Simulation summary

clinopyroxene SrMnGe2O6 by r2SCAN+U and HSE06 => largest ω_LO among the polar modes 863 cm^-1
tetragonal Rb2TeI6 (space group No. 128) by r2SCAN and r2SCAN+rVV10 (remark: has imaginary modes) => largest ω_LO among the polar modes 177 cm^-1
Be2GeSiP4 (space group No. 82) by r2SCAN => largest ω_LO among the polar modes 617 cm^-1
calcium aluminum nitride Ca3AlN3 (space group No. 14) by r2SCAN => largest ω_LO among the polar modes 742 cm^-1
Fe2OF3 (space group No. 38) by r2SCAN+U and HSE06 => largest ω_LO among the polar modes 708 cm^-1
Ca2NH (space group Fd-3m) by r2SCAN => largest ω_LO among the polar modes 839 cm^-1
BaMnP2O7 (space group P-1) by r2SCAN+U and HSE06 => largest ω_LO among the polar modes 1257 cm^-1
MgSeF6 (space group No. 14) by r2SCAN => largest ω_LO among the polar modes 602 cm^-1
LiScSiO4 (space group Pnma) by r2SCAN => largest ω_LO among the polar modes 1085 cm^-1
Sr3Cu2Fe2O5Se2 (space group No. 139) by r2SCAN and PBEsol+U => largest ω_LO among the polar modes 757 cm^-1
TlEr2Cu3S5 (space group Cmcm) by r2SCAN => largest ω_LO among the polar modes 351 cm^-1
gallium aluminum phosphide GaAl3P4 (space group No. 215) by r2SCAN => largest ω_LO among the polar modes 488 cm^-1
magnesium zinc vanadium oxide Mg6ZnVO8 (space group No. 123) by r2SCAN+U and HSE06 => largest ω_LO among the polar modes 708 cm^-1
copper gold fluoride CuAuF5 (space group No. 2) by r2SCAN and HSE06 => largest ω_LO among the polar modes 667 cm^-1
Zr2N2S (space group No. 194) by r2SCAN => largest ω_LO among the polar modes 694 cm^-1
Al5As3Se3 (space group No. 25) by r2SCAN => largest ω_LO among the polar modes 430 cm^-1